Simulation summary

Crystal & Symmetry & Theory & Result \\
\hline
Al2Ag2Sr & P4/nmm, tetragonal & DFT-r2SCAN & cell volume V 220.0 Å³; number of formula units Z 2; volume per atom 22.00 Å³ \\
TlAuSc2 & P4/mmm, tetragonal & vdW-DF3-opt1 & cell volume V 82.84 Å³; number of atoms in the cell 4 \\
Sc8MgSiS10 & P-1, triclinic & DFT-r2SCAN & cell volume V (20 atoms) 396.0 Å³ \\
SrAgI2Br & C2 & PBEsol+D3(BJ) & cell volume V (Z = 4) 657.8 Å³ \\
sodium metagallate (NaGaO2) & R-3m, rhombohedral & DFT-r2SCAN & cell volume V (hexagonal axes, Z = 3) 122.4 Å³ \\
Ti2Zr2HfN5 & C2/m, monoclinic & DFT-PBE & cell volume V 222.6 Å³; number of formula units Z 2 \\
manganese bismuth telluride (Bi2MnTe4) & R-3m, rhombohedral & optB86b-vdW & cell volume V (hexagonal axes) 660.9 Å³; number of atoms in the cell 21 \\
Cu3Y3O7 & Cm, monoclinic & DFT-r2SCAN & cell volume V 371.8 Å³; number of formula units Z 2 \\
half-Heusler HfIrSb & F-43m & DFT-r2SCAN & cell volume V 249.2 Å³; number of formula units Z 4; volume per atom 20.77 Å³ \\
Zn17Cd3O20 & Pmm2, orthorhombic & DFT-HSE06 & cell volume V 500.4 Å³; number of atoms in the cell 40 \\
Ni4Al4GeSi & P3m1 & DFT-r2SCAN & cell volume V (10 atoms) 131.6 Å³ \\
SnPbCaSrO6 & Pc, monoclinic & DFT-PBEsol & cell volume V (Z = 2) 269.9 Å³; volume per atom 13.50 Å³ \\